Calculated properties

[r²SCAN] La4AlSn3 (space group Pmm2): volume of the unit cell (Z = 1) = 253.6 Å³
[HISS] YZnPO (space group R-3m): volume of the unit cell (hexagonal axes) = 392.5 Å³, number of formula units Z = 6